formula	case	theory	formation energy with Fermi level in mid gap [eV]
rock-salt strontium monotelluride	vacant Sr site (Va(Sr)), growth conditions giving the lowest defect formation energy	r2SCAN+rVV10 with HSE06 band edges	1.21